First-principles data

Within DFT-r2SCAN, monoclinic BaPtP2 (space group P2/m) is found to have an average interband ε₂ between 800 and 2500 nm of 4.5.

Within DFT-r2SCAN, the (100) surface of Zr2Pd2Au (space group Cmcm) is found to have a surface energy of 1.85 J m-2.

Within r²SCAN with HSE06 band edges, V_K in trigonal K2TeO3 (space group P-3) (Wyckoff site 1b, x = 0, y = 0, z = 0.5, growth conditions minimizing the defect formation energy) (remark: further charges may be stable) is found to have an E_f(q = +1, E_F = E_VBM) of 1.92 eV, an E_f(q = 0, E_F = E_VBM) of 1.39 eV and an E_f(q = -1, E_F = E_VBM) of 2.86 eV.

Within DFT-HSE06, Sc_Be in tetragonal BeCN2 (space group I-4m2) is found to have an E(+/0) - E_VBM of 3.14 eV, an E_CBM - E(+/0) of 1.87 eV, an E(0/-) - E_VBM of 3.55 eV and an E_CBM - E(0/-) of 1.46 eV.